Computed values

Formula & Space group & Method & ΔH$_f$ [eV atom⁻¹] \\
\hline
U2BC2 & Cmcm & DFT-r2SCAN & -0.40 \\